Q: What does HSE give for YScO4 (space group Cm)?
A: The lowest zone-center optical phonon frequency (negative if imaginary) is 168.6 1/cm.

Task: estimate the r²SCAN+rVV10 result for monoclinic C14H16CdN2O6 (space group P21/c).
Answer: Pugh's ratio B/G 3.41, speed of sound (longitudinal) 3.67 km/s, transverse elastic wave velocity v_t 1.69 km/s, mean acoustic wave velocity 1.90 km/s, T_D 269 K and minimum lattice thermal conductivity κ_min 0.88 W m⁻¹ K⁻¹

Q: What does r²SCAN give for the Bi(4f) photoemission peak of tetragonal Bi2MgO6 (magnesium bismuthate) (space group P42/mnm) (reference: bismuth, in space group 166)?
A: The core-electron binding energy (CEBE) measured from the VB top is 156.40 eV, the chemical shift of the core level is -0.60 eV, the initial-state BE shift is -1.24 eV and the screening contribution to ΔE_B is 0.65 eV.

Task: estimate the GGA-PBEsol result for PrMnSi (space group P4/nmm).
Answer: cell volume per atom 18.0 Å³ per atom

Task: estimate the HSE06+SOC result for pyrite-type palladium pernitride.
Answer: intrinsic conductivity per unit relaxation time (σ/τ) at T = 300 K 2.4 ×10¹⁸ per Ω m s, intrinsic conductivity per unit relaxation time (σ/τ) at T = 600 K 24 ×10¹⁸ per Ω m s and intrinsic conductivity per unit relaxation time (σ/τ) at T = 900 K 62 ×10¹⁸ per Ω m s

Q: What does GGA-PBEsol give for tetragonal Zr3Hf2C2N3 (space group I4/mmm)?
A: The N(E) within ~0.2 eV of E_F is 0.249 states/eV per atom.

Task: estimate the r²SCAN result for Hg2Al2Sb2TeSe (space group Cmm2).
Answer: heat of formation -0.26 eV per atom

Task: estimate the r²SCAN+rVV10 with HSE06 band edges result for a SiC (110) (F-43m)/Si2N2O (110) stack.
Answer: VBO (SiC relative to Si2N2O) 1.42 eV and CBO (SiC relative to Si2N2O) -3.01 eV

Q: What does GGA-PBEsol give for tetragonal Sc2Ge (space group P4/nmm)?
A: The lowest zone-center optical phonon frequency (negative if imaginary) is 106.1 1/cm, the basal-plane ρ_e-ph at 300 K is 55.08 μΩ-cm, the phonon-limited resistivity along the c axis at 300 K is 80.16 μΩ-cm, the λ_ep is 0.300 and the electron MFP at 300 K is 3.724 nm.

Q: What does r²SCAN give for a neutral scandium vacancy in double perovskite TaScBa2O6 (Sc-rich growth conditions)?
A: The E_form is 13.71 eV.

Task: estimate the r²SCAN result for monoclinic VUAgO6 (space group P21/c).
Answer: ΔE(VB1–VB2) 0.00 eV

Task: estimate the r²SCAN with HSE06 band edges result for crystalline AuTi/amorphous Al2O3 (remark: a learned potential made the glass; doubtful).
Answer: Schottky barrier to the valence band 4.407 eV

Task: estimate the r²SCAN result for orthorhombic Ga2NiTm (space group Cmcm).
Answer: 44 component of the elastic stiffness tensor in Voigt notation 69.0 GPa, 55 component of the elastic stiffness tensor in Voigt notation 107 GPa and 66 component of the elastic stiffness tensor in Voigt notation 50.1 GPa

Q: What does r²SCAN give for orthorhombic KHSiO3 (space group Cmce) (remark: has imaginary modes)?
A: The phonon ω_min (imaginary modes negative) is -798 1/cm, the frequency of the highest phonon mode is 2812 1/cm and the highest longitudinal-optic mode frequency at the Brillouin zone centre is 2793 1/cm.

Task: estimate the r²SCAN result for hexagonal In3Ti3Sc (space group P63/m).
Answer: net magnetization 0.040 T and spin polarisation P(E_F) 12 %

Task: estimate the r²SCAN result for Ti2MnIr2CuGa2 (space group P-4m2).
Answer: abs(m_spin) on Mn (SOC) 3.45 Bohr magnetons